Simulation summary

ZnZr8N4 (#87)
functional: r2SCAN
spread of the superconducting gap over the Fermi surface in r2SCAN, with any correction for spin-orbit coupling: 36 %
London penetration depth without defects in r2SCAN, with any correction for spin-orbit coupling: 101 nm
coherence length without defects in r2SCAN, with any correction for spin-orbit coupling: 91 nm
product of λ and the phonons' mean square energy in r2SCAN, with any correction for spin-orbit coupling: 546 meV²
logarithmic mean energy of the phonons that couple: 23.1 meV